DFT results

* SrTe2 (space group I4/mcm), (100) surface, 13.8 Å film: PBEsol+D3 valence band maximum below the vacuum level 4.6 eV